Simulation summary

CoIr [P63/mmc, no. 194]; GGA-PBE (remark: not the ground state); unit-cell volume (4 atoms) 51.71 Å³; volume per atom 12.93 Å³
Heusler HfNi2Sn; r²SCAN; unit-cell volume (16 atoms) 240.8 Å³; volume per atom 15.05 Å³
TiZr3S6Se2 [R-3m, no. 166]; WC; conventional cell volume (hexagonal axes) 807.8 Å³; number of formula units Z 3
NaLiTa2S4 [P-3m1, no. 164]; LDA; volume of the unit cell 127.3 Å³; number of atoms in the cell 8
Si3C [Pmn21, no. 31]; AM05; unit cell volume 116.8 Å³; number of atoms in the cell 8
FeSbOF6 [C2]; r2SCAN+U; volume of the conventional unit cell (36 atoms) 535.0 Å³; volume per atom 14.86 Å³
TiHfNbN3 [P3m1, no. 156]; r²SCAN; cell volume (6 atoms) 63.76 Å³; volume per atom 10.63 Å³
SbOBr [Pcca]; r²SCAN; unit cell volume 565.0 Å³; number of atoms in the cell 24